When SnHfBr₆ (space group C2/m) is calculated with r2SCAN+D3(BJ) (remark: doubtful: two programs disagree under rev-vdW-DF2), the unit cell volume is 523.9 Å³ and the number of atoms in the cell is 16. We ran DFT (r2SCAN) on La2Y3PdPt (space group P-1) and found that its unit cell volume is 399.5 Å³, its number of formula units Z is 2 and its volume per atom is 28.54 Å³. When In2Ge2O7 (space group Fd-3m) is calculated with DFT (r2SCAN), the unit cell volume is 923.1 Å³, the number of formula units Z is 8 and the volume per atom is 10.49 Å³. When Sc₂B₂S₅O (space group C2) is calculated with DFT (r2SCAN), the unit cell volume is 348.2 Å³ and the number of formula units Z is 2. When manganese mononitride (space group F4̄3m) is calculated with r2SCAN+rVV10, the unit cell volume is 86.88 Å³, the number of atoms in the cell is 8 and the volume per atom is 10.86 Å³. We ran MEAM (force field) on NiPt (space group C2/m) and found that its unit cell volume is 104.2 Å³ and its number of atoms in the cell is 8. We ran optB88-vdW on rock-salt zinc(II) oxide (space group Fm3̄m) and found that its unit cell volume (Z = 4) is 81.50 Å³ and its volume per atom is 10.19 Å³. When Ir2CdGa (space group Fm-3m) is calculated with PET-MAD-S 1.6 (machine-learned potential), the unit cell volume (16 atoms) is 243.6 Å³. We ran r2SCAN+rVV10 on MgNbVO₂F₈ (space group Cm) and found that its unit cell volume (Z = 2) is 379.0 Å³. When In₂Ga₂Al₂Sb₅As (space group P1) is calculated with DFT (r2SCAN), the unit cell volume (12 atoms) is 357.7 Å³. We ran PET-OMat-S (machine-learned potential) on Pt₃Li₃ZnSn (space group Pmm2) and found that its unit cell volume is 122.6 Å³ and its number of formula units Z is 1. We ran r2SCAN+U on CuNi(SeO₃)₂ (space group P2₁/c) and found that its unit cell volume is 225.2 Å³ and its number of formula units Z is 2. When Pb2ZrTaO6 (space group R3m) is calculated with DFT (r2SCAN), the unit cell volume (hexagonal axes) is 418.4 Å³ and the number of formula units Z is 3. When Mg3ZnSn2O8 (space group R-3m) is calculated with DFT-PBEsol, the unit cell volume (hexagonal axes) is 476.4 Å³ and the number of formula units Z is 3. We ran DFT-PBEsol on AgBeSb (space group P6₃mc) and found that its unit cell volume (6 atoms) is 114.9 Å³. We ran DFT (r2SCAN) on Mo₂SiSe₂S₄ (space group P2₁/c) and found that its unit cell volume is 861.1 Å³ and its number of atoms in the cell is 36.